{"formula": "ZnO(11-20)/BaCu2O2(100)", "xc": "r²SCAN+rVV10 with HSE06 band edges", "valence offset (film less substrate) [eV]": -0.94, "conduction offset (film less substrate) [eV]": -1.00}
{"formula": "ZnTe(110)/MgTi2O5(001)", "xc": "r²SCAN+rVV10 with HSE06 band edges", "valence offset (film less substrate) [eV]": 2.25, "conduction offset (film less substrate) [eV]": -0.17}
{"formula": "CdTe(110)/InGaSb2(100) [zincblende (110)], coincidence cell 3", "xc": "HSE06", "remark": "this method missed its lab check", "valence offset (film less substrate) [eV]": -0.85, "conduction offset (film less substrate) [eV]": 0.34}
{"formula": "BaZnF4(110)/SiGe(110)", "xc": "r²SCAN+rVV10 with HSE06 band edges", "valence offset (film less substrate) [eV]": -5.32, "conduction offset (film less substrate) [eV]": 0.84}
{"formula": "hexagonal BN(0001)/KErTe2(0001), coincidence cell 2", "xc": "r²SCAN+rVV10 with HSE06 band edges", "remark": "4f levels left out", "valence offset (film less substrate) [eV]": -5.11, "conduction offset (film less substrate) [eV]": -1.24}
{"formula": "V2O5(001)/Ba3Nb2O8(0001)", "xc": "r²SCAN+rVV10 with HSE06 band edges", "valence offset (film less substrate) [eV]": -1.63, "conduction offset (film less substrate) [eV]": -4.98}
{"formula": "LaFeO3(100)/Si(110)", "xc": "r²SCAN+rVV10 with HSE06 band edges", "valence offset (film less substrate) [eV]": -2.43, "conduction offset (film less substrate) [eV]": 0.115}
{"formula": "cubic HfO2(110)/triclinic HfZrO4(001) [baddeleyite (001)]", "xc": "r²SCAN+rVV10 with HSE06 band edges", "valence offset (film less substrate) [eV]": 0.171, "conduction offset (film less substrate) [eV]": 0.235}
{"formula": "CuInS2(110)/Ge(110)", "xc": "r²SCAN+rVV10", "remark": "not checked against measurements", "valence offset (film less substrate) [eV]": -0.58, "conduction offset (film less substrate) [eV]": -0.59}
{"formula": "BeO(10-10)/GeS(100)", "xc": "r²SCAN+rVV10 with HSE06 band edges", "valence offset (film less substrate) [eV]": -3.88, "conduction offset (film less substrate) [eV]": 4.03}
{"formula": "As2O5(101)/SiO2(101) (P41212)", "xc": "r²SCAN+rVV10 with HSE06 band edges", "valence offset (film less substrate) [eV]": 0.847, "conduction offset (film less substrate) [eV]": -2.92}
{"formula": "GeSe(001)/SrH2(100)", "xc": "r²SCAN+rVV10 with HSE06 band edges", "valence offset (film less substrate) [eV]": 1.68, "conduction offset (film less substrate) [eV]": -1.20}
{"formula": "C2/c Y2SiO5(10-1) on I41/amd HfSiO4(100)", "xc": "r²SCAN+rVV10 with HSE06 band edges", "valence offset (film less substrate) [eV]": 0.346, "conduction offset (film less substrate) [eV]": -0.384}
{"formula": "GdTaO4(11-1)/SrS2(100)", "xc": "r²SCAN+rVV10 with HSE06 band edges", "remark": "4f levels left out", "valence offset (film less substrate) [eV]": -3.37, "conduction offset (film less substrate) [eV]": -0.142}
{"formula": "AlP(110)/Y6WO12(11-20)", "xc": "r²SCAN+rVV10 with HSE06 band edges", "valence offset (film less substrate) [eV]": 0.229, "conduction offset (film less substrate) [eV]": -1.92}
{"formula": "P-4m2 InGaP2(100) [zincblende (110)] on I-42d AgAlSe2(110), fit 2", "xc": "r²SCAN+rVV10 with HSE06 band edges", "remark": "this method missed its lab check", "valence offset (film less substrate) [eV]": 0.83, "conduction offset (film less substrate) [eV]": 0.30}
{"formula": "R-3m NaInS2(10-14) on R-3m Bi2GeTe4(0001)", "xc": "r²SCAN+rVV10 with HSE06 band edges", "valence offset (film less substrate) [eV]": -0.80}
{"formula": "AlInP2(100) [zincblende (110)]/SiO2(100) (P41212)", "xc": "r²SCAN+rVV10 with HSE06 band edges", "valence offset (film less substrate) [eV]": 2.83, "conduction offset (film less substrate) [eV]": -2.54}
{"formula": "CaWO4(001)/4H SiC(11-20)", "xc": "r²SCAN+rVV10 with HSE06 band edges", "valence offset (film less substrate) [eV]": -2.75, "conduction offset (film less substrate) [eV]": -0.31}
{"formula": "P63/mmc Sc2O2S(0001) on R-3m AgScO2(0001)", "xc": "r²SCAN+rVV10 with HSE06 band edges", "valence offset (film less substrate) [eV]": -1.81, "conduction offset (film less substrate) [eV]": -2.09}
{"formula": "CsBr(110)/SiO2(101) (I-42d), coincidence cell 3", "xc": "r²SCAN+rVV10 with HSE06 band edges", "valence offset (film less substrate) [eV]": 3.85, "conduction offset (film less substrate) [eV]": 1.59}
{"formula": "P42/mnm MgF2(100) on P42/mnm MgSb2O6(100)", "xc": "r²SCAN+rVV10 with HSE06 band edges", "valence offset (film less substrate) [eV]": -2.47, "conduction offset (film less substrate) [eV]": 3.89}
{"formula": "SrH2(001)/orthorhombic BaTiO3(100)", "xc": "r²SCAN+rVV10 with HSE06 band edges", "valence offset (film less substrate) [eV]": 2.43, "conduction offset (film less substrate) [eV]": 3.13}
{"formula": "F-43m CuBr(100) on F-43m ZnS(100), fit 2", "xc": "r²SCAN+rVV10 with HSE06 band edges", "remark": "not checked against measurements", "valence offset (film less substrate) [eV]": 1.23, "conduction offset (film less substrate) [eV]": 0.01}
{"formula": "NaHoS2(0001)/Mg2Si(111)", "xc": "r²SCAN+rVV10 with HSE06 band edges", "remark": "4f levels left out", "valence offset (film less substrate) [eV]": -2.20, "conduction offset (film less substrate) [eV]": 0.37}
{"formula": "Fdd2 Sr3As4(110) on C2/m Ga2O3(100), fit 2", "xc": "r²SCAN+rVV10 with HSE06 band edges", "valence offset (film less substrate) [eV]": 3.25, "conduction offset (film less substrate) [eV]": 0.212}
{"formula": "LiBr(110)/monoclinic Al2O3(100)", "xc": "r²SCAN+rVV10 with HSE06 band edges", "valence offset (film less substrate) [eV]": 1.14, "conduction offset (film less substrate) [eV]": 0.63}
{"formula": "KMnF3(111)/hexagonal MoTe2(0001)", "xc": "r²SCAN+rVV10 with HSE06 band edges", "valence offset (film less substrate) [eV]": -1.27, "conduction offset (film less substrate) [eV]": 2.60}
{"formula": "Pnma Ca3SiO(110) on P42/mnm TiO2(110)", "xc": "r²SCAN+rVV10 with HSE06 band edges", "valence offset (film less substrate) [eV]": 3.33, "conduction offset (film less substrate) [eV]": 0.51}
{"formula": "ZnSnP2(110)/CuInS2(110)", "xc": "r²SCAN+rVV10 with HSE06 band edges", "valence offset (film less substrate) [eV]": 0.227, "conduction offset (film less substrate) [eV]": 0.756}
{"formula": "CaTiO3(001)/AlP(110)", "xc": "r²SCAN+rVV10 with HSE06 band edges", "valence offset (film less substrate) [eV]": -3.28, "conduction offset (film less substrate) [eV]": -1.62}
{"formula": "InP(110)/ZnSnP2(110)", "xc": "r²SCAN+rVV10", "remark": "not checked against measurements", "valence offset (film less substrate) [eV]": -0.07, "conduction offset (film less substrate) [eV]": -0.31}